Calculated properties

crystal  space group  case  method  result
Sn4Se7S  R3m  -  PBEsol  V/N 26.0 Å3/atom
hafnium scandium gallium antimonide (HfSc3Ga4Sb4)  I4mm  constrained to the HfTi3Ga4Sb4 lattice  r²SCAN  lowest Γ-point phonon frequency excluding acoustic modes (imaginary reported as negative) 63.36 1/cm